Calculated properties

AgHf₂(PO₄)₃ (space group R3̄c, #167); DFT-r2SCAN; frequency of the strongest Raman-active phonon 1045 cm-1; integrated intensity of the strongest Raman line as a percentage of the total 21; Raman scattering efficiency S of the strongest mode 47 ×10⁻⁹ per cm per sr; Raman scattering efficiency dS/dΩ summed over all modes 220 ×10⁻⁹ per cm per sr; orientationally averaged clamped-ion permittivity 2.94
W3Mo (space group Fm-3m); DFT-r2SCAN; (1/ρ)(dρ/dT) at 300 K 0.37 % per K; ρ(77 K) 0.73 micro-ohm cm; ρ_wire (8 nm, 300 K, best of three axes) 17 micro-ohm cm; current-weighted MFP at 300 K 16 nm; transport relaxation time τ_tr (Drude model, 300 K) 16 fs; electronic heat conductivity λ_e at 300 K by the Wiedemann–Franz–Lorenz law 120 W/m·K
inverse spinel Zn2SnO4 (space group Imma); r²SCANh; atomic volume 11.5 A^3/atom
WNb (space group R3); PET-MAD-S 1.6 (machine-learned potential); atomic volume 17.2 A^3/atom
zirconium iridium arsenide Zr₆IrAs₂ (space group P6̄2m, #189); DFT-r2SCAN; zirconium 4d density of states at the Fermi energy per eV per zirconium atom 0.95; iridium 5d density of states at the Fermi energy per eV per iridium atom 0.33; arsenic 4s density of states at the Fermi energy per eV per arsenic atom 0.010; arsenic 4p density of states at the Fermi energy per eV per arsenic atom 0.085
Ba13Sn8Si6As22 (space group I-42m), Si vacancy, site 4d at 0 0.5 0.25, in the growth that favours it most; r²SCAN+rVV10 with HSE06 band edges (remark: further charges may be stable); E_f(q = +2, E_F = E_VBM) 0.80 eV; E_f(q = +1, E_F = E_VBM) 1.19 eV; E_f(q = 0, E_F = E_VBM) 1.93 eV; E_f(q = -1, E_F = E_VBM) 2.90 eV; E_f(q = -2, E_F = E_VBM) 3.37 eV; E_f(q = -4, E_F = E_VBM) 4.88 eV
intermetallic ZrRuIrSn (space group I4̄m2, #119); DFT-r2SCAN (remark: metallic, and in good metals electrons carry most of the heat); B/G 2.18; compressional wave velocity 5.25 km/s; transverse speed of sound 2.80 km/s; average sound velocity 3.13 km/s; θ_Debye 363 K; minimal lattice thermal conductivity (k_min) 0.92 W/m·K
thallium cadmium plutonium fluoride Tl₂Cd₃PuF₁₂ (space group R3̄m, #166); r²SCAN+U; energy above hull (E_hull) 119 meV per atom; mass density 5.41 g/cm³
lead telluride (100) [Fm3̄m]/cadmium selenide (112̄0) [P6₃mc] stack; r²SCAN+rVV10 with HSE06 band edges; VBO (film − the substrate) 0.989 eV
amorphous In91Mg9 oxide; r²SCAN+rVV10 (remark: a learned potential made the glass); κ_min (Cahill-Pohl, 300 K) 0.93 W/m·K; Cahill–Pohl κ_min in the high-temperature limit 1.0 W/m·K; longitudinal acoustic velocity 5.19 km/s; shear-wave velocity V_S 2.59 km/s
C40 TaSi₂, T = 300 K; DFT-r2SCAN (remark: metallic, and in good metals electrons carry most of the heat; the lattice part leaves out scattering by electrons, so may be too high); electronic heat conductivity λ_e at 300 K by the Wiedemann–Franz–Lorenz law 25 W/m·K; κ_ph 20 W/m·K; k_L (no isotope scattering) 20 W/m·K; lattice thermal conductivity κ_L for 100 nm grains 8.3 W/m·K; phononic thermal diffusivity 7.8 mm²/s; C_V per unit volume 2.50 MJ/(m³ K); mode-heat-capacity-weighted average anharmonic linewidth as a percentage of frequency 0.54; vs observed: thermal conductivity = 22 W/(m K) (298 K)
ordered CdSe₀.₂Te₀.₈ (space group R3m, #160); PET-OMat-S (machine-learned potential) (remark: without LO-TO splitting); ω_max(Γ) 172 cm-1
eskolaite (Cr₂O₃); DFT (LDA); second-order elastic constant C33 396 GPa; second-order elastic constant C44 172 GPa; second-order elastic constant C66 64.3 GPa; vs observed: C33 = 362 GPa (eskolaite, 298 K), C44 = 159 GPa (eskolaite, 298 K)
α-Al₂O₃, defect pair of a missing O atom and a Cl-on-O substitution (v_O–Cl_O); PBE0 (remark: the host may rearrange around Cl_O–v_O(-1)); acceptor level (-1/0) above E_v 7.45 eV
ordered Ba₀.₅Ca₀.₅Pd₅ (space group Pmmm, #47); DFT-r2SCAN; atomic volume 18.6 A^3/atom
molybdenum germanide MoGe (space group P2₁3, #198); DFT-r2SCAN; principal component of the electric field gradient at the molybdenum site -2.09 ×10²¹ V/m²; EFG asymmetry parameter η at the Mo site 0.00; abs(C_Q) for Mo 1.11 MHz; highest Mo NQR frequency 0.334 MHz; principal component of the electric field gradient at the germanium site -8.04 ×10²¹ V/m²; EFG asymmetry parameter η at the Ge site 0.00
intermetallic BaCo₂Al₅ (space group Immm, #71); DFT-r2SCAN; ΔH_f -0.30 eV per atom
barium palladium telluride BaPdTe₂ (space group I4̄m2, #119); SevenNet-l3i5 (machine-learned potential) (remark: without LO-TO splitting); ω_max(Γ) 120 cm-1
intermetallic Nb₂Ru₃Pd₃ (space group Pmmm, #47); DFT-r2SCAN; atomic volume 14.8 A^3/atom
Cm₂SiCl₂ (space group P3̄m1, #164); r²SCAN+rVV10 shifted to the HSE06 gap; computed absorption onset energy minus bandgap 0.23 eV; direct absorption onset at α = 10 μm⁻¹ 0.76 eV; 589 nm absorption coefficient due to k-conserving transitions 18 per μm; theoretical maximum power conversion efficiency of a 0.5 μm thick solar cell from direct absorption 7.8 %
MgAuZn (space group Cmcm); DFT-r2SCAN; free-carrier plasma frequency 7.01 eV; root mean square (RMS) electron velocity on the Fermi surface 10.7 ×10⁵ m/s; electrical resistivity times electron MFP 11.4 ×10⁻¹⁶ Ω m²; lowest plasma frequency ω_p 5.30 eV; maximum Drude plasma frequency 7.97 eV; ρλ product along the best axis 9.49 ×10⁻¹⁶ Ω m²
Zr₄AuC₂Sb (space group P6̄m2, #187); DFT-r2SCAN; principal component of the electric field gradient at the antimony site -27.4 ×10²¹ V/m²; EFG asymmetry parameter η at the Sb site 0.00; abs(C_Q) for Sb 359 MHz; highest Sb NQR frequency 108 MHz
magnesium mercury selenide MgHgSe₂ (space group Pmn2₁, #31); r²SCAN and r²SCAN+rVV10; high-frequency dielectric constant 6.72; ionic dielectric constant ε_ion 5.89; RI 2.59; linear birefringence 0.128; reflectance in the transparent region below the gap 0.197; electronic part of the polarisability (α_el) 17.2 Å³ per formula unit
AgAlGe₂O₆ (space group C2/c, #15); DFT-r2SCAN; ⟨q_Bader⟩(Ag) 0.68 e; ⟨q_Bader⟩(Al) 2.58 e; ⟨q_Bader⟩(Ge) 2.55 e; ⟨q_Bader⟩(O) -1.40 e
intermetallic La₈CoAl₂ (space group C2/m, #12); DFT-r2SCAN; shear modulus 18.5 GPa; modulus of elasticity in tension 48.1 GPa; Poisson ratio 0.30; mass density 6.17 g/cm³; bulk modulus 40.0 GPa; universal elastic anisotropy index 0.29
intermetallic Ce₅Ru₃Al₂ (space group R3, #146); DFT-r2SCAN; free-carrier plasma frequency 1.15 eV; root mean square (RMS) electron velocity on the Fermi surface 1.02 ×10⁵ m/s; electrical resistivity times electron MFP 45.0 ×10⁻¹⁶ Ω m²; lowest plasma frequency ω_p 1.07 eV; maximum Drude plasma frequency 1.30 eV; ρλ product along the best axis 37.3 ×10⁻¹⁶ Ω m²
intermetallic NiSn₄ (space group P4/mmm, #123); DFT-r2SCAN; unscreened free-electron (Drude) plasma energy 7.02 eV; lowest bare plasma energy over all polarisations 6.83 eV; energy of the lowest-lying plasmon 14.02 eV; −ε_1/ε_2 at 633 nm 0.81; opaque-surface solar absorptance α_sol 26 %; VLT (10 nm film) 18 %
magnesium manganese oxide MgMn₃O₇ (space group R3̄, #148), T = 300 K; r²SCAN+U; cubic anharmonicity of the forces at classical thermal amplitudes as a percentage of the harmonic term 13; 100 × τ_4ph⁻¹/τ_total⁻¹ for heat-carrying modes 3; off-diagonal contribution to lattice thermal conductivity in percent 1
sodium copper iron fluoride Na₂CuFeF₇ (space group Cc, #9); r²SCAN+U; bulk elastic modulus 58 GPa
ZnAu2F8 (space group P21/c), In on Zn's site; DD-RSH-CAM; donor level (0/+1) above E_v 4.26 eV; donor level (0/+1) below E_c 2.86 eV; acceptor level (-1/0) above E_v 6.53 eV; acceptor level (-1/0) below E_c 0.59 eV
RbAl(NH2)4 (space group P4/n); r²SCAN+rVV10; principal component of the electric field gradient at the rubidium site 5.84 ×10²¹ V/m²; EFG asymmetry parameter η at the Rb site 0.00; abs(C_Q) for Rb 18.8 MHz; highest Rb NQR frequency 9.42 MHz; principal component of the electric field gradient at the aluminum site -0.81 ×10²¹ V/m²; EFG asymmetry parameter η at the Al site 0.00
iron indium sulfide FeIn₂S₄ (space group I4̄, #82); DFT-r2SCAN (remark: doubtful: it includes the strain energy of another functional's geometry); ΔH_f -0.66 eV per atom